Computed values

compound  symmetry  method  result
InGaSb₂  P3m1  DFT-PBE  unit cell volume 133.0 Å³; number of atoms in the cell 4
PbZrO₄  P2/c  r2SCAN+rVV10  volume of the conventional unit cell (12 atoms) 156.0 Å³
CsInO₂  R3̄m  DFT-r2SCAN  volume of the unit cell (hexagonal axes) 203.8 Å³; number of formula units Z 3
K  Im-3m  DFT-PBE  volume of the conventional unit cell 147.4 Å³; number of atoms in the cell 2